Computed values

## BiMoO4 (P21/c)
r²SCAN+rVV10 results
total magnetic moment: 0.08 μB per formula unit

## BiLiS2 (R-3m)
r²SCAN results
total magnetic moment: 0.00 μB per formula unit

## Ar2Hg (P-3m1)
r²SCAN+rVV10 results
total magnetic moment: 0.00 μB per formula unit

## Cr2NiZn (P4/mmm)
DFT-LDA results
total magnetic moment: 0.00 μB per formula unit

## Na2AsF5 (P-1)
r²SCAN results
total magnetic moment: 0.00 μB per formula unit

## Ir2Li4PdPt2 (R-3m)
r²SCAN+rVV10 results
total magnetic moment: 0.00 μB per formula unit

## IrNi2PtRh4 (P4/mmm)
r²SCAN results
total magnetic moment: 3.96 μB per formula unit

## BiSe3Sr3Y (I-43m)
r²SCAN results
total magnetic moment: 0.00 μB per formula unit